r²SCAN run on As2O5 (arsenic pentoxide) [P41212, tetragonal], at 300 K finished: median speed (heat carriers along the worst direction) = 2.4 km/s, median lifetime (heat carriers along the worst direction) = 6.8 ps
r2SCAN+SOC run on Tl2TcBr5Cl [I4mm, tetragonal] finished: magnetic anisotropy constant = 0.29 MJ/m³, magnetic anisotropy energy = 0.48 meV per magnetic atom
r²SCAN run on RbV5S8 [Cm, monoclinic] finished: gap slope with pressure = -1.8 meV/GPa, calculated gap slope with log volume = 0.11 eV, calculated least direct gap slope with log volume = 0.19 eV, log moment slope with log volume = 0.44, hydrostatic bulk modulus = 64.1 GPa
r²SCAN run on Sr3Al2WO9 [P-3m1], at 300 K finished: lattice thermal conductivity = 8.4 W/(m K), isotopically pure lattice thermal conductivity = 8.4 W/(m K), lattice thermal conductivity in 100 nm grains = 6.2 W/(m K), lattice thermal diffusivity = 3.0 mm²/s, isochoric heat capacity = 2.77 MJ/(m³ K), heat capacity weighted anharmonic linewidth percent of frequency = 1.8
r²SCAN run on MoRh6Ga [P4/mmm, tetragonal] finished: interband ε2 (3 eV) = 23, interband ε2 (5 eV) = 6.9
r2SCAN+rVV10 run on Sb(SeH)Se [Pnma, orthorhombic] finished: field gradient Vzz (Sb) = -20.9 ×10²¹ V/m², field gradient's asymmetry (Sb) = 0.05, quadrupole coupling size (Sb) = 274 MHz, highest NQR line (Sb) = 82.3 MHz, field gradient Vzz (H) = 1.65 ×10²¹ V/m², field gradient's asymmetry (H) = 0.01
r2SCAN+SOC run on kagome metal potassium vanadium antimonide, Sb-site In (3-fold site), 1 in 15 finished: density of states within about 0.4 eV of the Fermi level = 0.552 states/eV per atom
r2SCAN+rVV10 run on ZnN6 [P21/c, monoclinic] finished: volume = 13.3 Å³ per atom